Simulation summary

Calculations on KSH (P2_1/m) with r2SCANh yield a unit cell volume (6 atoms) of 138.7 Å³.

With r2SCAN+D4, we obtain for S (Pnnm) a unit cell volume (24 atoms) of 625.7 Å³.

Calculations on Y3GaN4 (R-3m) with DFT-PBE yield a unit cell volume (hexagonal axes, Z = 3) of 323.7 Å³.

Calculations on Zr2Be3Si (P6_3/mmc) with DFT-PBE yield a unit cell volume (Z = 2) of 163.7 Å³.

Calculations on WMoS2Te2 (P-6m2) with DFT (LDA) yield a unit cell volume of 122.0 Å³, a number of formula units Z of 1 and a volume per atom of 20.34 Å³.

Calculations on Ca3N2 (R-3c) with DFT-r2SCAN yield a unit cell volume (hexagonal axes) of 542.8 Å³, a number of atoms in the cell of 30 and a volume per atom of 18.09 Å³.

Calculations on Sc2IrPd (Fm-3m) with DFT-r2SCAN yield a unit cell volume (Z = 4) of 274.4 Å³.

With DFT-PBE, we obtain for Ce3Sn (Pm-3m) a unit cell volume of 110.6 Å³, a number of atoms in the cell of 4 and a volume per atom of 27.65 Å³.

Calculations on AgCd2AlSe4 (I-42m) with r2SCAN+rVV10 yield a unit cell volume (Z = 2) of 420.6 Å³ and a volume per atom of 26.29 Å³.

Calculations on CuAlO2 (Pna2_1) with MACE-MPA-0 (machine-learned potential) yield a unit cell volume (Z = 4) of 182.2 Å³.

With DFT-r2SCAN, we obtain for AlB3N2As2 (Cmm2) a unit cell volume (16 atoms) of 171.2 Å³.

With MACE-MPA-0 (machine-learned potential), we obtain for HfZr2SiO8 (Cmm2) a unit cell volume (Z = 2) of 281.0 Å³.

Calculations on Cd2Ti2P3Cl3 (C2/m) with PBE+D3(BJ) yield a unit cell volume (Z = 2) of 407.3 Å³.

With DFT-r2SCAN, we obtain for Hf6GaP2 (P-62m) a unit cell volume (9 atoms) of 166.1 Å³.

With DFT-r2SCAN, we obtain for Li4BaAl (P6/mmm) a unit cell volume of 154.9 Å³ and a number of atoms in the cell of 6.

Calculations on CsBe4As2P (C2/m) with DFT-HSE06 yield a unit cell volume of 285.4 Å³ and a number of formula units Z of 2.

Calculations on NaAg3I4 (P-43m) with DFT-PBE yield a unit cell volume (8 atoms) of 307.2 Å³.

With DFT-PBEsol, we obtain for CdCoCu4O6 (Pmm2) (remark: not the ground state) a unit cell volume (12 atoms) of 130.0 Å³.

Calculations on cubic SrTiO3 with PET-OMat-S (machine-learned potential) yield a unit cell volume (5 atoms) of 61.29 Å³.

Calculations on GeSSe (P3m1) with PBE+D3(BJ) yield a unit cell volume (Z = 1) of 62.05 Å³.

With SOGGA, we obtain for Ta3B2 (P4/mbm) a unit cell volume of 123.5 Å³, a number of atoms in the cell of 10 and a volume per atom of 12.35 Å³.

Calculations on La4SbSe3 (Pmmm) with DFT-r2SCAN yield a unit cell volume (8 atoms) of 241.3 Å³.

With DFT (LDA), we obtain for WMoP2I2 (P-6m2) a unit cell volume of 117.4 Å³ and a number of formula units Z of 1.

With DFT-r2SCAN, we obtain for Ru2WO6 (P321) a unit cell volume of 283.8 Å³ and a number of formula units Z of 3.

Calculations on Ba2ZrHfO6 (P4/mmm) with MACE-MPA-0 (machine-learned potential) yield a unit cell volume of 151.4 Å³ and a number of atoms in the cell of 10.

Calculations on Cs2BiF6 (P-3m1) with DFT-HSE06 yield a unit cell volume (9 atoms) of 192.9 Å³.

Calculations on Cr9Ga2Bi (Pmmm) with DFT-PBE yield a unit cell volume of 312.7 Å³ and a number of formula units Z of 2.

With DFT-PBEsol, we obtain for Ni2Cu (P2/m) a unit cell volume of 63.95 Å³, a number of formula units Z of 2 and a volume per atom of 10.66 Å³.

With DFT-r2SCAN, we obtain for NaSc2SbO6 (R3) a unit cell volume (hexagonal axes) of 363.8 Å³ and a number of formula units Z of 3.

Calculations on TaNbRu6 (P4/mmm) with DFT-HSE06 yield a unit cell volume of 114.1 Å³ and a number of formula units Z of 1.

Calculations on Sc6OsO12 (R-3) with DFT-r2SCAN yield a unit cell volume (hexagonal axes, Z = 3) of 644.7 Å³ and a volume per atom of 11.31 Å³.

Calculations on Ta2Nb2N5 (Cm) with PET-MAD-S 1.6 (machine-learned potential) yield a unit cell volume (Z = 2) of 202.2 Å³ and a volume per atom of 11.24 Å³.